Computed values

Task: estimate the r2SCAN result for Mg2YLuAu4Zn4 (P2/m) (1/1 superlattice).
Answer: mean distance from Y to its 14 nearest neighbours 3.158 Å and mean distance from Lu to its 14 nearest neighbours 3.149 Å